DFT results

Crystal  Space group  Method  Result
Ti3CrPt12  P4/mmm, #123  r2SCAN  first-neighbor distance r(Ti–Pt) 2.69 Å; dNN(Pt–Pt) 2.75 Å; first-neighbor distance r(Cr–Pt) 2.77 Å
NaCo2As3O10  P-1, #2  r2SCAN+U  first-neighbor distance r(As–O) 1.65 Å; first-neighbor distance r(Co–O) 2.04 Å; first-neighbor distance r(Na–O) 2.34 Å
Zr4C2S  R-3m  r2SCAN  first-neighbor distance r(Zr–C) 2.30 Å; first-neighbor distance r(Zr–S) 2.69 Å
Y2Zn3Si  Pmm2, #25  r2SCAN  first-neighbor distance r(Zn–Si) 2.42 Å; dNN(Zn–Zn) 2.42 Å; first-neighbor distance r(Y–Si) 3.07 Å; first-neighbor distance r(Y–Zn) 3.07 Å
C12H11CdN9O3  C2, #5  r2SCAN+rVV10  first-neighbor distance r(O–H) 0.97 Å; first-neighbor distance r(C–H) 1.08 Å; first-neighbor distance r(C–N) 1.17 Å; first-neighbor distance r(C–O) 1.35 Å; dNN(C–C) 1.39 Å; first-neighbor distance r(Cd–N) 2.26 Å
Hg2SnBr8  C2/m  r2SCAN+rVV10  first-neighbor distance r(Hg–Br) 2.45 Å; first-neighbor distance r(Sn–Br) 2.61 Å
LaYbSn  I4/mmm, #139  r2SCAN  first-neighbor distance r(Yb–Sn) 3.31 Å; first-neighbor distance r(La–Sn) 3.33 Å
Cs2KU2O7  Cmcm, #63  r2SCAN+U  first-neighbor distance r(U–O) 1.95 Å; first-neighbor distance r(K–O) 3.01 Å; first-neighbor distance r(Cs–O) 3.10 Å
Pt2ZnIn  P4/mmm, #123  r2SCAN  first-neighbor distance r(Pt–Zn) 2.67 Å; first-neighbor distance r(Pt–In) 2.86 Å
ScFeSi  Pnma  r2SCAN  first-neighbor distance r(Fe–Si) 2.40 Å; first-neighbor distance r(Sc–Si) 2.71 Å
BaTm2CoO5  Pnma, #62  r2SCAN+U  first-neighbor distance r(Co–O) 2.00 Å; first-neighbor distance r(Tm–O) 2.26 Å; first-neighbor distance r(Ba–O) 2.70 Å
Tl2WCl2F4  C2/m, #12  r2SCAN+U  first-neighbor distance r(W–F) 1.95 Å; first-neighbor distance r(W–Cl) 2.45 Å; first-neighbor distance r(Tl–F) 2.93 Å